Computed values

GdScO2 (R-3m) / DFT (r2SCAN) / single-crystal elastic constant C11 179 GPa / single-crystal elastic constant C12 63.8 GPa / single-crystal elastic constant C13 90.1 GPa / single-crystal elastic constant C33 263 GPa / single-crystal elastic constant C44 54.4 GPa / single-crystal elastic constant C14 -12.4 GPa